cesium calcium promethium chloride CsCaPmCl₆ (P3̄1c)
functional: r²SCAN+rVV10
CBM effective mass: 10.00 mₑ

cadmium zinc sulfide Cd₂ZnS₃ (Imm2)
functional: DFT-r2SCAN
CBM effective mass: 0.18 mₑ

C7H8Cl2O4 (C2)
functional: r²SCAN+D3(BJ)-ATM
CBM effective mass: 4.97 mₑ

Tl4Mg3MnF12 (Im-3m)
functional: r²SCAN+U
CBM effective mass: 0.49 mₑ

B₆PAs₃Sb₂ (P3m1)
functional: GAM
CBM effective mass: 0.40 mₑ

magnesium lead sulfide MgPb₃S₄ (P3m1)
functional: DFT-r2SCAN
CBM effective mass: 0.55 mₑ

2H-TaSe₂
functional: r²SCAN+rVV10
CBM effective mass: 2.00 mₑ

SrO (P63/mmc)
functional: DFT-r2SCAN
CBM effective mass: 0.62 mₑ
experiment: SrO (Fm-3m): electron mass = 0.77 m_e (polaron, Hall mobility)

copper indium titanium sulfide Cu₃InTiS₄ (P2₁/m)
functional: DFT-r2SCAN
CBM effective mass: 1.60 mₑ

calcium zinc molybdenum nitride Ca₂ZnMoN₄ (Pmn2₁)
functional: DFT-r2SCAN
CBM effective mass: 2.30 mₑ

ordered ZnSe₀.₂₅Te₀.₇₅ (R3m)
functional: DFT (LDA)
CBM effective mass: 0.07 mₑ

zinc tungsten nitride ZnWN₂ (P6₃/mmc)
functional: DFT (LDA)
remark: doubtful: the gap is so narrow that the bands may be inverted
CBM effective mass: 0.44 mₑ

BaSnGeO5 (C2/c)
functional: DFT-r2SCAN
CBM effective mass: 0.36 mₑ

Cu₂AlInSeSTe₂ (P1)
functional: mTASK
remark: doubtful: the run may have ended in a false, metastable or unconverged electronic or spin state
CBM effective mass: 0.29 mₑ

Cs₂ThI₂Br₄ (C2/m)
functional: DFT-PBEsol
remark: doubtful
CBM effective mass: 1.91 mₑ

NaCu2O2 (Pnma)
functional: DFT-r2SCAN
CBM effective mass: 19.00 mₑ